Calculated properties

We ran r2SCAN on ScY2As3 [P-3m1] and found that its unit cell volume is 139.7 Å³ and its number of formula units Z is 1.

We ran LDA on Zn3Ni2Zr [P6/mmm] and found that its conventional cell volume is 79.85 Å³ and its number of formula units Z is 1.

When Ti3Zn2In [Cmmm] is calculated with HSE06, the cell volume V (Z = 2) is 202.3 Å³.

We ran MACE-MPA-0 (machine-learned potential) on BiSb7 [R3m] and found that its unit cell volume (hexagonal axes, 24 atoms) is 792.9 Å³.

We ran HSE06 on Lu2YLa3O9 [P3m1] and found that its cell volume is 220.3 Å³ and its number of atoms in the cell is 15.

When GaAgAu2 [Pmc21] is calculated with PBEsol, the conventional cell volume (Z = 20) is 1376 Å³ and the volume per atom is 17.20 Å³.

We ran PBE+D3 on GaCl3 [C2/m] and found that its volume of the unit cell is 474.2 Å³, its number of atoms in the cell is 16 and its volume per atom is 29.64 Å³.

We ran r2SCAN on Sn3Al2F12 [P-3m1] and found that its cell volume V is 461.0 Å³ and its number of formula units Z is 2.